{"compound": "half-Heusler MnPtSn", "method": "r2SCAN, harmonic, at constant volume", "harmonic heat capacity at 298 K by r2SCAN [J/(mol K)]": 72.0}
{"compound": "C4 Hf4 Zr1", "space_group": "C2/m", "method": "r2SCAN, harmonic, at constant volume", "harmonic heat capacity at 298 K by r2SCAN [J/(mol K)]": 173.7}
{"compound": "Ir18 Ni8 Sn1", "space_group": "Immm", "method": "r2SCAN, harmonic, at constant volume", "harmonic heat capacity at 298 K by r2SCAN [J/(mol K)]": 640}
{"compound": "Be16SnGe15As32", "space_group": "P-4", "method": "r2SCAN, harmonic, at constant volume", "harmonic heat capacity at 298 K by r2SCAN [J/(mol K)]": 1363}
{"compound": "Ge3 Ir2 Pt1 Rb2", "space_group": "Cmcm", "method": "r2SCAN, harmonic, at constant volume", "harmonic heat capacity at 298 K by r2SCAN [J/(mol K)]": 190.4}
{"compound": "Ga1 Sc1", "space_group": "Cmcm", "method": "r2SCAN, harmonic, at constant volume", "harmonic heat capacity at 298 K by r2SCAN [J/(mol K)]": 47.0}
{"compound": "Al1 Mg1 Re2", "space_group": "P4mm", "method": "r2SCAN, harmonic, at constant volume", "harmonic heat capacity at 298 K by r2SCAN [J/(mol K)]": 89.2}
{"compound": "Na4Pd2O", "space_group": "P4/nmm", "method": "r2SCAN, harmonic, at constant volume", "harmonic heat capacity at 298 K by r2SCAN [J/(mol K)]": 163.1}